Crystal	Symmetry	System	Theory	Remark	Result
Mg14CdZnO16	#47	-	r²SCAN	-	ε_s 11.7
CaNb3O6	Immm	-	r²SCAN	-	average on-site IFC (Ca) 124 N/m; average on-site IFC (Nb) 364 N/m; average on-site IFC (O) 195 N/m
Hf4CuZn3	P4/mmm	(110) surface, 6.8 Å film	r2SCAN+D3(BJ)	-	specific surface energy 2.19 J/m2
TlCrSn2Cl8	#2	-	r2SCAN+U+rVV10	-	formation energy relative to the convex hull 35 meV atom⁻¹; density 4.07 g/cm³; formation energy with SOC -1.200 eV/atom
CoVTe2	#14	-	r2SCAN+rVV10	-	d_NN(Co–Co) 2.36 Å; nearest-neighbour bond length d(Co–Te) 2.52 Å; nearest-neighbour bond length d(Co–V) 2.65 Å
C20H13I	#148	-	r2SCAN+rVV10	-	formation energy relative to the convex hull 177 meV atom⁻¹; cohesive energy 5.42 eV/atom; density 1.83 g/cm³; formation energy with SOC 0.054 eV/atom
RhPd4Pt3	#25	-	r²SCAN	-	calculated band gap 0.00 eV
Sc3IrGaAl2Ge2	#38	-	r²SCAN	-	absorptive part of the interband relative permittivity at 0.5 eV 12; absorptive part of the interband relative permittivity at 0.75 eV 6.0; absorptive part of the interband relative permittivity at 1 eV 8.9; absorptive part of the interband relative permittivity at 1.25 eV 22; absorptive part of the interband relative permittivity at 1.5 eV 18; absorptive part of the interband relative permittivity at 2 eV 19
Mg3Mn3Se4Te2	P3m1	+2% biaxial strain in the (0001) plane	HSE06	not the ground state	lowest zone-center optical phonon frequency (negative if imaginary) 25.34 cm^-1
BiSb3Te6	#160	electron carriers	r2SCAN with spin–orbit coupling	The undoped crystal's own electrons and holes change the coefficient by 10 μV/K or more up to 10¹⁹ per cm³ at 300 K, up to 10¹⁹ at 600 K and up to 10²⁰ at 900 K, and the second set's often at heavier doping and lower temperature too. Those values, of which some even have their sign reversed, hang on the gap, and on giving electrons and holes the same relaxation time. r2SCAN usually makes a gap too narrow. HSE06 gives these bands a gap of 0.13 eV	S at carrier concentration 1e+18 cm⁻³ and T = 900 K 43 uV/K; S at carrier concentration 1e+20 cm⁻³ and T = 900 K -98 uV/K
a-Si0.8Ga0.2O1.9/InAs	-	-	r2SCAN with hybrid band edges	a learned potential made the glass; this method failed its lab check	electron barrier height 4.31 eV; hole barrier height 3.673 eV
Hg2Zn2OF6	#227	-	r²SCAN	-	compression modulus 114 GPa